DFT results

Sn₁₀Pd₇Zr₆ (C222) was studied in r2SCAN meta-GGA, where its unit cell volume (92 atoms) equals 2019 Å³ and its volume per atom equals 21.95 Å³.